First-principles data

We ran MACE-MPA-0 (machine-learned potential) on orthorhombic Nb4PdAg (Cmmm, No. 65) and found that its cell volume V (12 atoms) is 209.4 Å³ and its volume per atom is 17.45 Å³.
We ran PET-MAD-S 1.6 (machine-learned potential) on rhombohedral MgPtAs2 (R3m, No. 160) and found that its unit cell volume (hexagonal axes, 12 atoms) is 288.2 Å³.
We ran GGA-PBEsol on rhombohedral Nb3Mo3IrAl (R3, No. 146) and found that its cell volume V (hexagonal axes) is 380.9 Å³ and its number of formula units Z is 3.
We ran CHGNet 0.3.0 (machine-learned potential) on tetragonal Cs2MoOCl5 (I4mm, No. 107) and found that its unit cell volume is 581.0 Å³ and its number of formula units Z is 2.